Q: What does r2SCAN+rVV10 give for Er2DyCs3Te6 (C2/m, #12)?
A: The conduction-band density-of-states effective mass is 1.2 mₑ, the NC (300 K) is 3.1e+19 cm⁻³, the energy difference between the first and second conduction bands is 0.29 eV, the effective mass (holes) is 0.52 mₑ, the hole density-of-states effective mass is 1.1 mₑ and the valence band effective density of states Nv at 300 K is 2.8e+19 cm⁻³.

Q: What does r2SCAN meta-GGA give for ScAgP2O7 (C2, #5)?
A: The conduction-band density-of-states effective mass is 0.97 mₑ, the NC (300 K) is 2.4e+19 cm⁻³, the energy difference between the first and second conduction bands is 0.07 eV, the effective mass (holes) is 3.3 mₑ, the hole density-of-states effective mass is 6.9 mₑ and the valence band effective density of states Nv at 300 K is 4.5e+20 cm⁻³.